Simulation summary

Within r2SCAN, monoclinic Ni5Pt6 in P2/m, no. 10 is found to have a plasma frequency ω_p of 5.42 eV, an RMS Fermi velocity of 4.21 ×10⁵ m/s, a resistivity–mean free path product (ρλ) of 8.83 ×10⁻¹⁶ Ω m², a lowest free-carrier plasma energy of 4.46 eV, a maximum plasma frequency of 5.88 eV and a ρλ product along the best axis of 7.34 ×10⁻¹⁶ Ω m².
Within r2SCAN+rVV10, C6H8Cl2N2Ni in P2/c (at 1.5 GPa) (remark: without LO-TO splitting) is found to have a top zone-centre optical mode of 3335 cm^-1.
Within HSE06 with spin–orbit coupling, 3R-MoSe2 is found to have an equilibrium electron-hole pair density of the undoped crystal at 900 K of 3.3e+16 per cm³.
The (01-1) face of triclinic Rb4Bi3SbF16 in P1, no. 1 was studied in PBEsol, where its surface energy per unit area equals 0.26 J/m².
The (121) surface of ZrVMo in Imma was studied in r2SCAN, where its surface energy per unit area equals 2.39 J/m².
rhombohedral Zr8C5N3 in R-3m, no. 166 was studied in r2SCAN, where its a-axis resistivity at 300 K equals 14 μΩ cm and its resistivity ρ_c at T = 300 K equals 14 μΩ cm.
orthorhombic BaCdAu2Zn in F222, no. 22 was studied in r2SCAN, where its lowest zone-center optical phonon frequency (negative if imaginary) equals 46.40 cm^-1.
Within r2SCAN+rVV10, aluminum silicon hafnium zirconium oxide glass (Al0.65Si0.16Hf0.1Zr0.09O1.675) (remark: a learned potential made the glass; this method failed its lab check; its conductivities tend to be low) is found to have a κ_AF at 600 K of 1.34 W m⁻¹ K⁻¹.
Within r2SCAN, the (10-11) surface of TiS in P63/mmc (ending in half a plane of Ti over S) is found to have a WF of 2.76 eV.
Within r2SCAN, La8PdAl2 in C2/m is found to have an imaginary part of the interband dielectric function at 0.5 eV of 89, an imaginary part of the interband dielectric function at 0.75 eV of 60, an imaginary part of the interband dielectric function at 1 eV of 45, an imaginary part of the interband dielectric function at 1.25 eV of 39, an imaginary part of the interband dielectric function at 1.5 eV of 35 and an imaginary part of the interband dielectric function at 2 eV of 24.
rhombohedral Rb2PdTe3O12 in R-3m, no. 166 was studied in r2SCAN, where its electron occupation of the 4p subshell per rubidium atom equals 6.0, its rubidium 4p band centre (filled states only, valence band top at zero) equals -8.72 eV, its electron occupation of the 4d subshell per palladium atom equals 7.8, its palladium 4d band centre (filled states only, valence band top at zero) equals -3.67 eV, its electron occupation of the 5s subshell per tellurium atom equals 0.7 and its tellurium 5s band centre (filled states only, valence band top at zero) equals -10.27 eV.
tetragonal TiTaMg2 in P4/mmm, no. 123 was studied in HSE06 (remark: doubtful), where its lowest zone-center optical phonon frequency (negative if imaginary) equals 104.1 cm^-1.